Computed values

## BaAgCmSe3 (Cmcm, orthorhombic)
HSE06 hybrid DFT results
calculated band gap: 2.14 eV

## Ga3P2As (C2/m, monoclinic)
DFT (PBEsol) results
lowest optical phonon at the zone centre (negative if imaginary): 58.29 cm⁻¹
mean lattice thermal conductivity at 300 K: 26.86 W/(m K)
mean lattice thermal conductivity at 300 K with a single isotope of each element: 27.50 W/(m K)

## Tl2PbThSe4 (P2/m, monoclinic)
r2SCAN+rVV10 results
hole mass (along b): 0.20 m_e
hole mass (at 4° from [101]): 0.27 m_e
hole mass (at 8° from [10−1]): 2.4 m_e

## Ti4GeSi7 (I212121)
r2SCAN meta-GGA results
vibrational free energy (50 K): 50 meV/atom
vibrational free energy (100 K): 49 meV/atom
vibrational free energy (200 K): 40 meV/atom
vibrational free energy (298 K): 21 meV/atom
vibrational free energy (600 K): -74 meV/atom
vibrational free energy (1000 K): -258 meV/atom

## ScNi2 (Fd-3m), at 5 GPa
DFT (PBEsol) results
density of states within about 0.2 eV of the Fermi level: 0.681 states/eV per atom

## Ba2SeS6 (P-1, triclinic)
r2SCAN and r2SCAN+rVV10 results
static dielectric constant: 11.6

## Na2ZnGe2Se6 (I4/mcm, tetragonal)
r2SCAN+rVV10 results
electron density of states mass: 0.44 m_e
effective density of conduction states at 300 K: 7.4e+18 per cm³
distance to the next conduction band: 0.48 eV
hole mass: 0.83 m_e
hole density of states mass: 2.4 m_e
effective density of valence states at 300 K: 9.6e+19 per cm³

## cubic GaP(100)/cubic ZnS(100), lattice match 2
r2SCAN+rVV10 with HSE06 band edges results
valence offset (film less substrate): 0.727 eV
conduction offset (film less substrate): -0.464 eV
expt.: the interface of ZnS with GaP: valence band offset 0.83 eV (GaP's edge is the higher)